Simulation summary

compound & space group & method & bulk modulus [GPa] \\
\hline
SrIr2B2 & Fddd & r2SCAN & 178 \\
Fe4Ni3 & I4/mmm & r2SCAN & 188 \\
Be2TiN2 & P63/mmc & r2SCAN & 249 \\
MgZrCu2 & P63/mmc & r2SCAN & 107 \\
glycine sodium nitrate & Cc & r2SCAN & 23 \\
Sr2MnMoO6 & P1 & r2SCAN+U & 135 \\
Sr2ZrPt4Ga3 & P-4m2 & r2SCAN & 93 \\
Ta5Au & Cmmm & PBEsol & 214 \\